Computed values

Within DFT (r2SCAN), Ba<sub>5</sub>CuC<sub>2</sub>O<sub>2</sub> (No. 63) is found to have a volume of the conventional unit cell (40 atoms) of 1223 Å³.
orthorhombic LaYO3 (Pnma) was studied in r2SCAN+rVV10, where its conventional cell volume (20 atoms) equals 302.8 Å³.
Within PBE+D4, 2H-AgGaO<sub>2</sub> (No. 194) is found to have a unit cell volume (8 atoms) of 97.76 Å³.
Tb<sub>2</sub>RuIn (No. 225) was studied in DFT (r2SCAN), where its unit-cell volume (16 atoms) equals 366.6 Å³ and its volume per atom equals 22.91 Å³.
Ra<sub>2</sub>AcRuO<sub>6</sub> (No. 12) was studied in DFT (r2SCAN), where its unit cell volume equals 336.4 Å³, its number of atoms in the cell equals 20 and its volume per atom equals 16.82 Å³.
Within DFT-PBEsol, B<sub>6</sub>Si (No. 166) is found to have a cell volume (hexagonal axes) of 387.7 Å³ and a number of formula units Z of 6.
Sr<sub>2</sub>TiPbO<sub>6</sub> (No. 148) was studied in DFT-PBEsol, where its unit cell volume (hexagonal axes, 30 atoms) equals 394.8 Å³.
Within DFT (r2SCAN), NaCo2Te2 (sodium cobalt telluride) (I4/mmm) is found to have a cell volume of 230.2 Å³ and a number of atoms in the cell of 10.
Ir<sub>3</sub>In<sub>2</sub>GaB (No. 38) was studied in DFT (r2SCAN), where its volume of the conventional unit cell equals 223.0 Å³ and its number of atoms in the cell equals 14.
VReCl<sub>6</sub> (No. 149) was studied in hybrid DFT (HSE06), where its unit cell volume (Z = 1) equals 223.0 Å³ and its volume per atom equals 27.88 Å³.
NaIn3P2Te2 (P-4m2) was studied in hybrid DFT (HSE06), where its unit cell volume (Z = 1) equals 250.8 Å³.
ScHf<sub>2</sub>ZrN (No. 63) was studied in DFT-PBEsol, where its unit cell volume (20 atoms) equals 362.8 Å³.
Within DFT (r2SCAN), PrNi<sub>2</sub>Sb<sub>2</sub> (No. 139) is found to have a unit cell volume (10 atoms) of 202.5 Å³.
Ba<sub>2</sub>BiNbO<sub>6</sub> (No. 123) was studied in SCAN, where its volume of the conventional unit cell (Z = 1) equals 159.1 Å³.
huanzalaite (MgWO<sub>4</sub>) was studied in r2SCAN+U, where its unit cell volume equals 131.2 Å³ and its number of formula units Z equals 2.
Within DFT (r2SCAN), ZrCo2 (P63/mmc) is found to have a volume of the unit cell (Z = 4) of 167.9 Å³.
Within OFR2, ZrTa<sub>2</sub>Fe<sub>3</sub> (No. 123) is found to have a volume of the conventional unit cell of 87.27 Å³, a number of atoms in the cell of 6 and a volume per atom of 14.54 Å³.
high-temperature BaGeO<sub>3</sub> was studied in hybrid DFT (HSE06), where its unit cell volume equals 344.0 Å³ and its number of atoms in the cell equals 20.
Within SevenNet-l3i5 (machine-learned potential), Li<sub>3</sub>Ag (No. 225) is found to have a unit cell volume (16 atoms) of 271.2 Å³ and a volume per atom of 16.95 Å³.
Bi<sub>4</sub>Te<sub>3</sub>S<sub>3</sub> (No. 31) was studied in DFT (LDA), where its cell volume equals 604.5 Å³, its number of atoms in the cell equals 20 and its volume per atom equals 30.22 Å³.
Pd<sub>2</sub>P (No. 189) was studied in DFT (r2SCAN), where its unit-cell volume equals 129.3 Å³ and its number of atoms in the cell equals 9.
YBi<sub>2</sub>Cu<sub>3</sub>O<sub>6</sub> (No. 12) was studied in SevenNet-0+D3(BJ) (machine-learned potential), where its conventional cell volume (Z = 2) equals 397.6 Å³.
Within DFT (r2SCAN), LiMgB3C3 (R-3c) is found to have a conventional cell volume (hexagonal axes, 96 atoms) of 845.8 Å³.
Within hybrid DFT (HSE06), tellurite (TeO<sub>2</sub>) is found to have a conventional cell volume of 398.4 Å³ and a number of atoms in the cell of 24.
Within DFT (LDA), TiPtTe<sub>4</sub> (No. 164) is found to have a unit cell volume (6 atoms) of 147.4 Å³.
Mn<sub>5</sub>Os (No. 65) was studied in DFT-PBEsol (remark: doubtful), where its volume of the conventional unit cell (Z = 2) equals 135.8 Å³.
Within DFT (r2SCAN), TlHBr<sub>2</sub> (No. 140) is found to have a cell volume V of 448.3 Å³ and a number of atoms in the cell of 16.
Ta<sub>2</sub>Cu<sub>2</sub>Si<sub>2</sub>AsP (No. 99) was studied in AM05, where its unit-cell volume (8 atoms) equals 113.3 Å³.
Within DFT (r2SCAN), Ta2NbCo9 (P-3m1) is found to have a unit cell volume (12 atoms) of 142.3 Å³.
IBr (P21/c) was studied in r2SCAN+D3(BJ) (remark: doubtful: it relaxed to a cell whose proportions differ from the given one's by over 8%), where its unit-cell volume (16 atoms) equals 610.5 Å³.
Within DFT (r2SCAN), Sc<sub>3</sub>NbN<sub>4</sub> (No. 65) is found to have a cell volume (16 atoms) of 177.0 Å³ and a volume per atom of 11.06 Å³.
Ge<sub>3</sub>Sn (No. 115) was studied in revPBE, where its volume of the unit cell equals 113.3 Å³ and its number of formula units Z equals 1.